DFT results

lead zinc tin telluride Pb$_3$ZnSn$_2$Te$_6$ in Amm2, #38
functional: r2SCAN meta-GGA
cell volume: 785.8 Å³
number of atoms in the cell: 24

Y$_5$Ge$_4$Se$_{14}$ in P1, #1
functional: r2SCAN+rVV10
unit cell volume (23 atoms): 558.4 Å³
volume per atom: 24.28 Å³

holmium technetium silicide HoTcSi in Pnma, #62
functional: r2SCAN meta-GGA
conventional cell volume (Z = 4): 215.9 Å³
volume per atom: 17.99 Å³

K$_2$VAsO$_5$ in Pm, #6
functional: r2SCAN meta-GGA
unit cell volume: 611.3 Å³
number of formula units Z: 4

body-centered cubic Al
functional: SevenNet-0 (machine-learned potential)
unit cell volume (2 atoms): 33.34 Å³

Y-Hf-Pt compound YHfPt$_6$ in P4/mmm, #123
functional: HISS
unit cell volume (Z = 1): 131.1 Å³

Zr-Fe-Ga compound ZrFe$_6$Ga$_6$ in Immm, #71
functional: r2SCAN meta-GGA
conventional cell volume (Z = 2): 362.2 Å³

In3GaP4 in R3m
functional: DFT (PBEsol)
volume of the conventional unit cell (hexagonal axes, 24 atoms): 577.5 Å³